According to r²SCAN, Ni$_{0.55}$P$_{0.23}$Ta$_{0.17}$W$_{0.05}$ metallic glass (remark: a learned potential made the glass; this method failed its lab check) has a κ$_e$ + κ$_{ph}$ at 300 K of 4.41 W/mK, a charge-carrier thermal conductivity at 300 K of 3.85 W/mK and a lattice thermal conductivity κ$_L$ at 300 K of 0.56 W/mK. At the r²SCAN level, ordered Cd$_{0.25}$Zn$_{0.75}$Te (No. 160) (under uniaxial strain of +4.5% in the [11-20] direction, other dimensions fixed) shows a lowest ω$_{opt}$(Γ) (< 0 if imaginary) of 29.87 cm^-1.